Simulation summary

RbCsGeOSeS (C2/m) was studied in r2SCAN+rVV10 shifted to the HSE06 gap, where its n_b(589 nm) equals 1.79, its n (λ = 589 nm, E at 52° to c) equals 1.90 and its n (λ = 589 nm, E at 12° to a) equals 2.06. Within r2SCAN shifted to the HSE06 gap, Cr2Sr6Li2ON8 (P-1) is found to have a n (λ = 589 nm, E at 44° to c) of 2.50, a 589 nm refractive index along an indicatrix axis inclined at 38° to b of 2.51 and a 589 nm refractive index along an indicatrix axis inclined at 53° to b of 2.57. TlBeCrS3 (Cmcm) was studied in r2SCAN shifted to the HSE06 gap, where its a-axis refractive index at 589 nm equals 3.26, its n_b(589 nm) equals 3.06 and its n (E ∥ c, λ = 589 nm) equals 3.28. CsAgLaBr5 (C2/c) was studied in r2SCAN+rVV10 shifted to the HSE06 gap, where its n (λ = 589 nm, E at 35° to c) equals 1.83, its n (λ = 589 nm, E at 53° to a) equals 1.86 and its n_b(589 nm) equals 1.87. Mg2HgSe3 (Cc) was studied in r2SCAN+rVV10 shifted to the HSE06 gap, where its n_b(589 nm) equals 2.59, its n (λ = 589 nm, E at 10° to a) equals 2.60 and its n (λ = 589 nm, E at 30° to c) equals 2.66. La3BS6 (Cmc2_1) was studied in r2SCAN shifted to the HSE06 gap, where its a-axis refractive index at 589 nm equals 2.56, its n_b(589 nm) equals 2.50 and its n (E ∥ c, λ = 589 nm) equals 2.59. Within r2SCAN+U shifted to the HSE06 gap, FeZnRb6O5 (Cm) is found to have a n (λ = 589 nm, E at 26° to a) of 1.83, a n_b(589 nm) of 1.86 and a n (λ = 589 nm, E at 30° to c) of 1.89. YFrPo2 (P6_3/mmc) was studied in r2SCAN shifted to the HSE06 gap + spin-orbit coupling, where its ordinary index n_o at 589 nm (E ⊥ c) equals 3.61 and its n (E ∥ c, λ = 589 nm) equals 2.94. ZrFeCl6 (C2/c) was studied in r2SCAN+U+rVV10 shifted to the HSE06 gap, where its n (λ = 589 nm, E at 13° to c) equals 1.96, its n (λ = 589 nm, E at 13° to a) equals 2.01 and its n_b(589 nm) equals 2.02. ZnMg14CaO16 (Pmmm) was studied in r2SCAN shifted to the HSE06 gap, where its a-axis refractive index at 589 nm equals 1.75, its n_b(589 nm) equals 1.74 and its n (E ∥ c, λ = 589 nm) equals 1.74. Within r2SCAN+U shifted to the HSE06 gap, Mn3Fe2W(PO4)6 (P1) is found to have a n (λ = 589 nm, E at 39° to c) of 1.58, a n (λ = 589 nm, E at 38° to a) of 1.66 and an index of refraction at 589 nm for light polarized almost perpendicular to the ac-plane of 2.00. MnSb4O12 (P1) was studied in r2SCAN+U shifted to the HSE06 gap, where its 589 nm refractive index along an indicatrix axis inclined at 29° to b equals 2.15, its n (λ = 589 nm, E at 13° to c) equals 2.18 and its n (λ = 589 nm, E at 32° to a) equals 2.19.